{"compound": "Ni3Pt", "space_group": "No. 139", "method": "PBEsol", "current-weighted average electron MFP ⟨ℓ⟩ at 300 K [nm]": 39, "net majority-spin polarisation of the electric current [%]": 69}
{"compound": "GdNiAl4", "space_group": "Cmcm", "method": "PBEsol", "current-weighted average electron MFP ⟨ℓ⟩ at 300 K [nm]": 9.4, "absolute spin polarisation of the current [%]": 0.0}